Calculated properties

α-NaAlO2 (R-3m), temperature: 300, grain: 20 / DFT (r2SCAN) / r2SCAN-BTE phonon thermal conductivity at 300 K, maximised over all directions: 27.83 W/m·K / directionally averaged lattice thermal conductivity κl at 300 K for a monoisotopic composition (Peierls–Boltzmann equation, r2SCAN): 22.99 W/m·K / four-phonon scattering fraction for heat-carrying modes at 300 K from the Boltzmann transport equation with r2SCAN: 6.6 % / MFP below which phonons contribute 50% of κ_lat at 300 K (r²SCAN, BTE): 14.4 nm / κph,a (300 K, r2SCAN BTE): 27.83 W/m·K / phonon thermal conductivity along b at 300 K from r²SCAN Boltzmann transport calculations: 27.83 W/m·K
Sr2As2O2Te2Se (#12) / AK13 / theoretical VBM–CBM gap: 1.09 eV